First-principles data

Q: What does r2SCAN+U and HSE06 give for MnNa2Cl4 [Pbam]?
A: The static permittivity is 7.5.

Task: estimate the r2SCAN+rVV10 result for Zn(HSeO3)2·4H2O [C2/c].
Answer: energy above hull 2 meV/atom, cohesive energy 3.63 eV/atom and density 2.76 g/cm³
In experiments on Zn(HSeO3)2(H2O)4 (phase not stated), the density is 2.68 g/cm³ (experimental density).

Q: What does DFT-r2SCAN give for In4Cu [P4/mmm]?
A: The absorption of a small sphere in water (400 to 700 nm) is 6.5 μm²/μm³ and the absorption of a small sphere in water (700 to 1350 nm) is 2.1 μm²/μm³.

Q: What does r2SCAN+rVV10 give for C8H12CdN8O4 [P21/c]?
A: The mean electron mass is 4.10 electron masses.